Computed values

Q: What does r2SCAN+rVV10 give for As1 In1 Se1 [Pnma]?
A: The mean Bader effective charge QB of In is 0.98 e, the mean Bader effective charge QB of As is -0.18 e and the mean Bader effective charge QB of Se is -0.80 e.